DFT results

La3AsS2 in Immm
functional: PBEsol
lowest optical phonon at the zone centre (negative if imaginary): 91.34 cm⁻¹

dimagnesium tricarbide in C2/m, +3% biaxial strain in the (100) plane
functional: PET-MAD-S 1.6 (machine-learned potential)
lowest optical phonon at the zone centre (negative if imaginary): 200.5 cm⁻¹

Ca4MgTe5 in R-3m
functional: PET-OMat-S+D3(BJ) (machine-learned potential)
lowest optical phonon at the zone centre (negative if imaginary): 46.65 cm⁻¹

TiGa2Al3 in P-4m2
functional: r2SCAN
lowest optical phonon at the zone centre (negative if imaginary): 97.57 cm⁻¹

BaAg2Se2 in P-3m1, on the lattice of SrAg2Se2
functional: PET-OMAD-S (machine-learned potential)
lowest optical phonon at the zone centre (negative if imaginary): 50.31 cm⁻¹

Be3Zn3S4Te2 in P3m1
functional: r2SCAN
lowest optical phonon at the zone centre (negative if imaginary): 41.45 cm⁻¹
mean lattice thermal conductivity at 300 K: 13.37 W/(m K)
lattice thermal conductivity across the c axis at 300 K: 15.41 W/(m K)
mean lattice thermal conductivity at 300 K with a single isotope of each element: 14.32 W/(m K)

LaRuBiO6 in P312
functional: PBEsol
lowest optical phonon at the zone centre (negative if imaginary): 72.20 cm⁻¹

ZrTiPt in I4mm
functional: PET-OMat-S (machine-learned potential)
lowest optical phonon at the zone centre (negative if imaginary): 116.8 cm⁻¹